LiPtF6 (R-3, No. 148) by r2SCAN => Pt magnetic moment 0.37 Bohr magnetons, F magnetic moment 0.08 Bohr magnetons
YCr2Fe10 (Immm, No. 71) by r2SCAN => ρ_calc 7.21 g cm⁻³